Compound & Space group & Case & Functional & Remark & Result \\
\hline
petedunnite (CaZnSi$_2$O$_6$) & C2/c & V$_{\mathrm{Si}}$ & r2SCAN with HSE06 band edges & - & (2+/1+) double donor level above the valence band 0.78 eV; (2+/1+) double donor level below the conduction band 5.39 eV; (1+/0) donor level above the valence band 1.35 eV; (1+/0) donor level below the conduction band 4.83 eV; (0/1-) acceptor level above the valence band 2.40 eV; (0/1-) acceptor level below the conduction band 3.77 eV \\
cubic CaScRuH$_6$ & F$\bar{4}$3m & - & DFT-r2SCAN & - & volume per atom 9.3 Å³ per atom \\
triclinic C$_{32}$H$_{28}$N$_2$O$_6$S$_2$ & P$\bar{1}$ & - & r2SCAN+rVV10 & - & distance between the nearest carbon and hydrogen atoms 1.08 Å; distance between the nearest carbon and oxygen atoms 1.21 Å; smallest carbon–carbon separation d$_{min}$ 1.37 Å; distance between the nearest carbon and nitrogen atoms 1.37 Å; distance between the nearest carbon and sulfur atoms 1.71 Å \\
tetragonal SrCaMg & I4mm & - & DFT-r2SCAN & - & volume per atom 39.3 Å³ per atom \\
hexagonal TiS$_2$ & P6$_3$/mmc & (0001)-oriented surface, S-terminated, with Ti beneath, from the bulk band edges & DFT-HSE06 & - & surface electron affinity χ 5.69 eV \\
triclinic Bi$_5$O$_7$F & P$\bar{1}$ & - & r2SCAN+rVV10 & - & average Bader volume of Bi 21.0 Å^3; average Bader volume of O 14.2 Å^3; average Bader volume of F 16.4 Å^3 \\
a-B$_{46}$N$_{46}$H$_8$ (mass density 2.975 g cm⁻³) & - & - & r2SCAN+rVV10 & a learned potential made the glass; the glass is under strong stress & mean Z*_B 2.07 e; mean Z*_H 0.21 e; mean Z*_N -2.09 e \\
Sr5Ge2Sb2 & Cmce & - & r2SCAN+rVV10 & - & average Bader volume of Sr 22.0 Å^3; average Bader volume of Ge 42.6 Å^3; average Bader volume of Sb 54.6 Å^3 \\
orthorhombic AgCrGeSe$_3$ & Cmcm & - & DFT-r2SCAN & - & energy separation to the next valence band of the same spin 0.12 eV \\
rhombohedral La$_2$CdPtO$_6$ & R$\bar{3}$ & +2.4% uniaxial strain along [1-100] & G0W0+BSE & doubtful & binding energy E$_b$ of the lowest-energy direct exciton 0.836 eV \\
Y2ZrGa9 & P4/mmm & - & DFT-r2SCAN & - & 11 component of the elastic stiffness tensor in Voigt notation 143 GPa; 12 component of the elastic stiffness tensor in Voigt notation 52.3 GPa; 13 component of the elastic stiffness tensor in Voigt notation 52.0 GPa; 33 component of the elastic stiffness tensor in Voigt notation 141 GPa; 44 component of the elastic stiffness tensor in Voigt notation 36.1 GPa; 66 component of the elastic stiffness tensor in Voigt notation 35.1 GPa \\
tetragonal PtZnGa & P4$_2$/mmc & - & DFT-r2SCAN & - & unsigned quadrupole coupling constant (QCC) of Ga 2.98 MHz; highest NQR transition frequency for Ga 1.49 MHz \\